Simulation summary

crystal & space group & system & functional & remark & result & lab value \\
\hline
NaBeN & R-3m & - & HSE06 hybrid DFT & - & calculated bandgap 0.00 eV & - \\
yttrium scandium indium nitride YScInN₃ & P3m1 & - & PET-OMat-S+D3(BJ) (machine-learned potential) & - & lowest ω_opt(Γ) (< 0 if imaginary) 106.5 cm-1 & - \\
potassium mercury chloride KHgCl₃ & Pnma & - & r2SCAN+rVV10 & - & volume 26.0 Å^3/atom & - \\
ytterbium lutetium niobium oxide Yb₂LuNbO₆ & R3 & - & r2SCAN meta-GGA & - & heat of formation -3.38 eV per atom & - \\
NbSiC₂ & P3m1 & - & DFT (PBEsol) & - & mean Fermi speed 3.023 10⁵ m/s; isotropic shear modulus μ (Hill approximation) 87.33 GPa; modulus of elasticity (Hill average) 228.6 GPa; elastic stiffness constant C11 349.0 GPa; elastic stiffness constant C12 127.0 GPa; elastic stiffness constant C13 118.9 GPa & - \\
strontium calcium antimonide SrCa₂Sb₂ & Pnma & - & r2SCAN meta-GGA & - & ρ_calc 3.96 g/cc; cohesive energy 3.41 eV per atom & - \\
gold gallium chloride AuGaCl₄ & Cmcm & - & r2SCAN+rVV10 & - & min. optical phonon freq. (Γ point) -44 cm-1; max. Gamma-point phonon frequency (incl. LO/TO splitting) 434 cm-1 & - \\
Cu2Se & P43212 & - & a learned potential, quasi-harmonic to first order, on a structure that the potential relaxed and DFT didn't & - & αL (directional avg., 300 K, ML potential) 23.2 ×10⁻⁶ K⁻¹; mean Grüneisen constant at room temperature using a machine-learned force field 2.28; αV KT (300 K, ML potential) 5.49 MPa/K; lattice thermal expansion coefficient (1/a)(da/dT) at room temperature with an ML potential -7.7 ×10⁻⁶ K⁻¹; linear thermal expansion coefficient along the b axis at room temperature from a machine-learned potential -7.7 ×10⁻⁶ K⁻¹; MLIP-predicted c-axis CTE at room temperature 84.8 ×10⁻⁶ K⁻¹ & Cu2Se (berzelianite, Fm-3m): linear thermal expansion coefficient 14 10⁻⁶/K (298 K) \\
InGaSeTe & - & sheet, two layers, parallel, Se over Te & MACE-MPA-0+D3(BJ) (machine-learned potential) & - & interlayer binding energy of the bilayer 0.210 J m⁻² & - \\
intermetallic BaCd₂Sn₂ & I4/mmm & wavelength: 508, thickness: 10 & r2SCAN meta-GGA & - & smallest principal plasma frequency ħω_p 2.80 eV; reflectance at 508 nm 55 %; plasmonic quality factor −ε1/ε2 at 508 nm 0.20; CIELAB L* 79; CIE a* 0.00; CIE 1976 colour parameter b* 0.00 & - \\
lead gold oxide PbAu₂O₄ & I4₁/a & - & r2SCAN+rVV10 & - & heat of formation -0.63 eV per atom & - \\
lanthanum magnesium germanide LaMg₂Ge₂ & P-3m1 & - & MACE-MPA-0 (machine-learned potential) & without LO-TO splitting & top zone-centre optical mode 203 cm-1 & - \\
cubic ReO₃ & Pm-3m & pressurized to 10 GPa & DFT (PBE) & - & mean Fermi speed 9.017 10⁵ m/s & - \\
thorium gallium arsenide Th₂GaAs & R-3m & - & r2SCAN meta-GGA & - & volume 28.0 Å^3/atom & - \\
barium magnesium oxide Ba₄MgO₅ & P4/nmm & - & r2SCAN meta-GGA & - & heat of formation -2.79 eV per atom & - \\
lanthanum yttrium aluminum oxide LaYAl₂O₆ & Pmn2₁ & - & r2SCAN meta-GGA & - & magnetization M 0.00 μB per atom & - \\
tantalum iron phosphide TaFeP & Pnma & - & DFT-LDA & - & magnetization M 0.00 μB per atom & - \\
LiCrO2 & Fd-3m & - & r2SCAN meta-GGA & - & ρ_calc 4.37 g/cc; cohesive energy 5.11 eV per atom & - \\
intermetallic PtCu & P-6m2 & - & LDA (VWN) & - & ρ0λ along c 12.41 10⁻¹⁶ Ω m² & - \\
cesium palladium chromium fluoride CsPdCrF₆ & Imma & - & PBE+U & - & maximum atom-resolved spin moment 2.870 μB & - \\
Lu5PtTe4 & I4/m & - & r2SCAN+rVV10 & - & ρ_calc 9.69 g/cc; formation energy with respect to competing phases 64 meV/atom; cohesive energy 5.26 eV per atom; density of states at the Fermi level 0.76 per eV per atom & - \\
molybdenum rhenium nitride MoReN & P6₃mc & - & r2SCAN meta-GGA & - & K0 379 GPa & - \\
Pb₃B₄O₆F₆ & P1 & - & DFT (PBEsol) & - & calculated Eg^dir 3.79 eV & - \\
tantalum vanadium nitride Ta₂VN₃ & P-6m2 & - & PET-OMat-S (machine-learned potential) & - & lowest ω_opt(Γ) (< 0 if imaginary) 116.8 cm-1 & - \\